## A15 Nb3Al (Pm-3n)
r²SCAN results
remark: has imaginary modes
phonon ω_min (imaginary modes negative): -89 cm^-1
phonon cutoff frequency: 297 cm^-1

## MnTi₂NbO₈ (#65)
r²SCAN+U results
remark: has imaginary modes
phonon ω_min (imaginary modes negative): -93 cm^-1
phonon cutoff frequency: 808 cm^-1

## SrAl(PO₄)₂ (#164)
r²SCAN results
remark: has imaginary modes
phonon ω_min (imaginary modes negative): -51 cm^-1

## BaAg₂TeSe₄ (#23)
r²SCAN+rVV10 results
remark: has imaginary modes
phonon ω_min (imaginary modes negative): -63 cm^-1

## SrCa₂RhO₅ (#71)
r²SCAN results
remark: has imaginary modes
phonon ω_min (imaginary modes negative): -106 cm^-1

## ZrNb₃(PO₄)₆ (#146)
r²SCAN results
remark: has imaginary modes
phonon ω_min (imaginary modes negative): -201 cm^-1